With HSE06+D3, we obtain for C₆H₈O₄ (space group #1) a cell volume (Z = 1) of 157.1 Å³.
Calculations on Y2AsTe (space group R-3m) with TM yield a cell volume (hexagonal axes, Z = 3) of 316.1 Å³.
With LDA, we obtain for V₂Ti₄CN (space group #164) a cell volume of 98.56 Å³, a number of atoms in the cell of 8 and a volume per atom of 12.32 Å³.
With r²SCAN, we obtain for Zn₂C (space group #225) a cell volume (12 atoms) of 136.4 Å³.
With PBEsol, we obtain for CdBaGe (space group #194) a cell volume (Z = 2) of 176.4 Å³.
With PBE, we obtain for Al3N2As (space group Cm) a cell volume of 164.7 Å³, a number of formula units Z of 2 and a volume per atom of 13.73 Å³.
With PBE, we obtain for TiHf₃O₈ (space group #115) a cell volume of 133.1 Å³ and a number of formula units Z of 1.
Calculations on ZrBaN₂ (space group #166) with HISS yield a cell volume (hexagonal axes) of 187.6 Å³ and a number of formula units Z of 3.
With PBEsol, we obtain for Sc₄PSb₃ (space group #65) a cell volume of 364.2 Å³, a number of formula units Z of 2 and a volume per atom of 22.76 Å³.
Calculations on BaLiSeF (space group P4/nmm) with r²SCAN yield a cell volume of 172.0 Å³ and a number of atoms in the cell of 8.
Calculations on TeSeO₄ (space group #26) with r2SCAN+rVV10 yield a cell volume of 171.9 Å³ and a number of atoms in the cell of 12.
With MACE-MPA-0 (machine-learned potential), we obtain for Ta₃NaK₂O₉ (space group #164) a cell volume (Z = 1) of 194.1 Å³.